{"compound": "BaInGeF", "space_group": "P4/nmm", "method": "r2SCAN+rVV10", "zz component of the Ba electric-field-gradient tensor in its principal axis system [×10²¹ V/m²]": 4.64, "asymmetry parameter of the electric field gradient at Ba": 0.00, "Ba quadrupolar coupling constant CQ (absolute value) [MHz]": 26.5, "highest NQR transition frequency for Ba [MHz]": 13.2, "zz component of the In electric-field-gradient tensor in its principal axis system [×10²¹ V/m²]": -5.40, "asymmetry parameter of the electric field gradient at In": 0.00}
{"compound": "AgNi₃N", "space_group": "Pm3̄m, no. 221", "method": "DFT (r2SCAN)", "calculated energy gap [eV]": 0.0}
{"compound": "SrFeO(BO3)", "space_group": "Pnma", "method": "r2SCAN+U+rVV10", "B0 [GPa]": 126}
{"compound": "Pt₅Si₃ (111) surface", "space_group": "Amm2, no. 38", "method": "DFT-PBEsol", "surface energy γ [J/m2]": 1.6}
{"compound": "Ga₂Cu₅Sc", "space_group": "P4/mmm, no. 123", "method": "DFT (r2SCAN)", "width of the hyperbolic frequency range [eV]": 0.00, "average interband ε₂ between 800 and 2500 nm": 40}
{"compound": "lanthanum diselenide", "space_group": "P2₁/c, no. 14", "system": "electron carriers", "method": "r2SCAN + SOC", "remark": "The undoped crystal's own electrons and holes change the coefficient by 10 μV/K or more up to 10¹⁸ per cm³ at 600 K and up to 10¹⁹ at 900 K, and the second set's often at heavier doping and lower temperature too. Those values, of which some even have their sign reversed, hang on the gap, and on giving electrons and holes the same relaxation time. r2SCAN usually makes a gap too narrow. HSE06 gives these bands a gap of 0.66 eV", "Seebeck coefficient S at T = 300 K and doping concentration 1e+18 cm⁻³ [μV K⁻¹]": -384, "Seebeck coefficient S at T = 300 K and doping concentration 1e+19 cm⁻³ [μV K⁻¹]": -197, "Seebeck coefficient S at T = 300 K and doping concentration 1e+20 cm⁻³ [μV K⁻¹]": -62}
{"compound": "TiPt8Cu2", "space_group": "C2/m", "method": "DFT (r2SCAN)", "avg. Bader vol. (Ti) [Å3]": 8.5, "avg. Bader vol. (Pt) [Å3]": 16.5, "avg. Bader vol. (Cu) [Å3]": 10.5}
{"compound": "RhNiTa₄", "space_group": "I422, no. 97", "method": "DFT (r2SCAN)", "shear modulus G [GPa]": 78.5, "elastic modulus [GPa]": 212, "Poisson's ratio (μ)": 0.35, "density [g/cm3]": 15.1, "hydrostatic bulk modulus [GPa]": 236, "universal anisotropy index (5G_V/GR + KV/KR − 6)": 0.63}
{"compound": "InPdSr", "space_group": "P6̄m2, no. 187", "method": "DFT (r2SCAN)", "average volume per atom [Å³ per atom]": 27}
{"compound": "Sr6SnO8", "space_group": "Fm-3m", "method": "DFT (r2SCAN)", "centroid of the Sr-projected phonon DOS [cm⁻¹]": 144, "centroid of the Sn-projected phonon DOS [cm⁻¹]": 195, "centroid of the O-projected phonon DOS [cm⁻¹]": 345}
{"compound": "Ni₂PdPtFe₄", "space_group": "Cmmm, no. 65", "method": "MACE-MPA-0 (machine-learned potential)", "softest optical mode frequency at q = 0 (negative if unstable) [cm⁻¹]": 105.2}
{"compound": "Be₂Ta₃B₄", "space_group": "C2/m, no. 12", "method": "DFT (r2SCAN)", "optical reflectivity R at 450 nm [%]": 50, "optical reflectivity R at 550 nm [%]": 53, "optical reflectivity R at 633 nm [%]": 52, "optical reflectivity R at 650 nm [%]": 52}
{"compound": "In₃Sc₅Sr", "space_group": "P6₃/mcm, no. 193", "method": "DFT (r2SCAN)", "remark": "metallic, and in good metals electrons carry most of the heat", "K/G": 1.54, "longitudinal sound velocity [km s⁻¹]": 4.72, "vt [km s⁻¹]": 2.78, "average sound speed v_avg [km s⁻¹]": 3.08, "Debye temperature [K]": 315, "κL,min [W/(m·K)]": 0.67}
{"compound": "ScTi2O5", "space_group": "Cc", "method": "r2SCAN+U", "centroid of the Sc-projected phonon DOS [cm⁻¹]": 272, "centroid of the Ti-projected phonon DOS [cm⁻¹]": 300, "centroid of the O-projected phonon DOS [cm⁻¹]": 428}
{"compound": "Cs₂Te₃", "space_group": "Cmc2₁, no. 36", "system": "electron carriers", "method": "r2SCAN + SOC", "remark": "The undoped crystal's own electrons and holes change the coefficient by 10 μV/K or more up to 10¹⁹ per cm³ at 900 K, and the second set's often at heavier doping and lower temperature too. Those values hang on the gap, and on giving electrons and holes the same relaxation time. r2SCAN usually makes a gap too narrow. HSE06 gives these bands a gap of 1.08 eV", "(S²σ/τ)_max at T = 300 K [×10¹⁰ W/(m K² s)]": 6.0, "(S²σ/τ)_max at T = 600 K [×10¹⁰ W/(m K² s)]": 15, "(S²σ/τ)_max at T = 900 K [×10¹⁰ W/(m K² s)]": 24}
{"compound": "Sc17B36Te", "space_group": "R-3m", "method": "DFT (r2SCAN)", "density [g/cm3]": 3.89, "formation energy ΔEcp relative to the most competing phases [meV per atom]": 79, "cohesive energy per atom [eV per atom]": 6.22, "total DOS at the Fermi energy [per eV per atom]": 0.23}
{"compound": "NiYSb", "space_group": "F4̄3m, no. 216", "system": "Sb-site Ge (Ge_Sb)", "method": "hybrid DFT (HSE06)", "(−/0) CTL above the VBM [eV]": 0.02, "(−/0) CTL below the CBM [eV]": 0.42}
{"compound": "InBiSe₂", "space_group": "R3m, no. 160", "method": "r2SCAN+rVV10", "remark": "without LO-TO splitting", "top zone-centre optical mode [cm⁻¹]": 155}
{"compound": "Fd-3m Pd13Te3(100) on F-43m BeTe(100)", "method": "r2SCAN+rVV10", "closest atomic contact across the interface [Å]": 2.17, "interface dipole (ID) [eV]": -0.246}
{"compound": "Al₄Au₄La", "space_group": "P4₂/nmc, no. 137", "method": "DFT (r2SCAN)", "number of electrons in occupied 5d states per La atom": 2.1, "centre of gravity of the occupied La 5d states with respect to the Fermi energy [eV]": -2.48, "number of electrons in occupied 4f states per La atom": 0.2, "centre of gravity of the occupied La 4f states with respect to the Fermi energy [eV]": -2.04, "number of electrons in occupied 5d states per Au atom": 9.6, "centre of gravity of the occupied Au 5d states with respect to the Fermi energy [eV]": -5.53}
{"compound": "VTiHf₂O₈", "space_group": "Pmm2, no. 25", "system": "at 1.5 GPa", "method": "hybrid DFT (HSE06)", "magnetization M [Bohr magnetons per atom]": 0.1}
{"compound": "Sr2MgS3", "space_group": "P-3m1", "method": "DFT-PBEsol", "reciprocal of the direction-averaged inverse hole effective mass [m0]": 0.488, "GH [GPa]": 33.66, "Hill-averaged Young's modulus [GPa]": 84.98, "second-order elastic constant C11 [GPa]": 97.31, "second-order elastic constant C12 [GPa]": 40.13}
{"compound": "AmPuRa₂O₆", "space_group": "Fm3̄m, no. 225", "method": "DFT (r2SCAN)", "magnetization M [Bohr magnetons per atom]": 0.0}
{"compound": "Cu₉BaGe₄", "space_group": "I4/mcm, no. 140", "method": "DFT (r2SCAN)", "shear modulus G [GPa]": 60.4, "elastic modulus [GPa]": 154, "Poisson's ratio (μ)": 0.28, "density [g/cm3]": 8.08, "hydrostatic bulk modulus [GPa]": 114, "universal anisotropy index (5G_V/GR + KV/KR − 6)": 0.06}
{"compound": "RhTa₂Se₆", "space_group": "C2/m, no. 12", "method": "r2SCAN+rVV10", "CIELAB lightness L*": 66, "CIELAB a* (+ red, − green)": 2, "CIELAB b*": -1, "C*": 2}
{"compound": "beryllium phosphorus nitride", "space_group": "R3̄, no. 148", "method": "DFT (r2SCAN)", "high-frequency dielectric constant ε∞": 4.21, "ε_ionic": 4.04, "real part of the refractive index": 2.05, "birefringence δ": 0.022, "electronic zero-frequency reflectivity R(0)": 0.119, "electronic polarizability [Å³ per formula unit]": 8.00}
{"compound": "metaboric acid", "space_group": "P1, no. 1", "method": "r2SCANh", "magnetization M [Bohr magnetons per atom]": 0.0}
{"compound": "silver fluoride", "space_group": "P6₃/mmc, no. 194", "method": "DFT (r2SCAN)", "calculated energy gap [eV]": 0.2, "observed": "AgF (Fm-3m): band gap 2.8 eV"}
{"compound": "ScKS₂", "space_group": "R3̄m, no. 166", "system": "electron carriers", "method": "HSE06 + SOC", "(S²σ/τ)_max at T = 300 K [×10¹⁰ W/(m K² s)]": 14, "(S²σ/τ)_max at T = 600 K [×10¹⁰ W/(m K² s)]": 39, "(S²σ/τ)_max at T = 900 K [×10¹⁰ W/(m K² s)]": 69}
{"compound": "Sr2CuO2I2", "space_group": "I4/mmm", "method": "r2SCAN+U+rVV10", "zz component of the I electric-field-gradient tensor in its principal axis system [×10²¹ V/m²]": 6.94, "asymmetry parameter of the electric field gradient at I": 0.00, "I quadrupolar coupling constant CQ (absolute value) [MHz]": 115, "highest NQR transition frequency for I [MHz]": 34.6}
{"compound": "SrBaSi", "space_group": "F4̄3m, no. 216", "method": "hybrid DFT (HSE06)", "calculated energy gap [eV]": 0.6}
{"compound": "RuPdBaO₆", "space_group": "P312, no. 149", "method": "DFT (r2SCAN)", "imaginary part of the interband dielectric function at 3 eV": 4.8, "imaginary part of the interband dielectric function at 5 eV": 2.9}